Calculated properties

Y2CoGa (P2_1/m) / r²SCAN (remark: metallic, and in good metals electrons carry most of the heat) / B/G: 2.90 / longitudinal sound velocity: 4.05 km s⁻¹ / shear wave velocity: 1.97 km s⁻¹ / mean sound speed: 2.21 km s⁻¹ / Debye temperature (ΘD): 234 K / amorphous limit of the lattice thermal conductivity: 0.56 W m-1 K-1
La5Ru3Ge2 (I2_13) / r²SCAN (remark: metallic, and in good metals electrons carry most of the heat) / B/G: 3.25 / longitudinal sound velocity: 3.77 km s⁻¹ / shear wave velocity: 1.76 km s⁻¹ / mean sound speed: 1.98 km s⁻¹ / Debye temperature (ΘD): 204 K / amorphous limit of the lattice thermal conductivity: 0.48 W m-1 K-1
Zr2Pt2Au (P4/mbm) / r²SCAN (remark: metallic, and in good metals electrons carry most of the heat) / B/G: 3.12 / longitudinal sound velocity: 4.25 km s⁻¹ / shear wave velocity: 2.01 km s⁻¹ / mean sound speed: 2.26 km s⁻¹ / Debye temperature (ΘD): 253 K / amorphous limit of the lattice thermal conductivity: 0.65 W m-1 K-1
Ta4InGeC2 (P-6m2) / r²SCAN (remark: metallic, and in good metals electrons carry most of the heat) / B/G: 2.08 / longitudinal sound velocity: 5.03 km s⁻¹ / shear wave velocity: 2.72 km s⁻¹ / mean sound speed: 3.04 km s⁻¹ / Debye temperature (ΘD): 368 K / amorphous limit of the lattice thermal conductivity: 0.96 W m-1 K-1
Ag2MgTiS4 (I-4) / r²SCAN / B/G: 4.68 / longitudinal sound velocity: 4.50 km s⁻¹ / shear wave velocity: 1.84 km s⁻¹ / mean sound speed: 2.08 km s⁻¹ / Debye temperature (ΘD): 219 K / amorphous limit of the lattice thermal conductivity: 0.57 W m-1 K-1
Ag2HgSnTeS3 (Cm) / r2SCAN+rVV10 / B/G: 3.60 / longitudinal sound velocity: 3.22 km s⁻¹ / shear wave velocity: 1.45 km s⁻¹ / mean sound speed: 1.64 km s⁻¹ / Debye temperature (ΘD): 164 K / amorphous limit of the lattice thermal conductivity: 0.39 W m-1 K-1
SrCaMg2Sn2 (P3m1) / r²SCAN (remark: metallic, and in good metals electrons carry most of the heat) / B/G: 1.25 / longitudinal sound velocity: 4.44 km s⁻¹ / shear wave velocity: 2.76 km s⁻¹ / mean sound speed: 3.05 km s⁻¹ / Debye temperature (ΘD): 297 K / amorphous limit of the lattice thermal conductivity: 0.60 W m-1 K-1
CaMnO2 (Fd-3m) / r2SCAN+U / B/G: 2.05 / longitudinal sound velocity: 7.21 km s⁻¹ / shear wave velocity: 3.92 km s⁻¹ / mean sound speed: 4.37 km s⁻¹ / Debye temperature (ΘD): 564 K / amorphous limit of the lattice thermal conductivity: 1.6 W m-1 K-1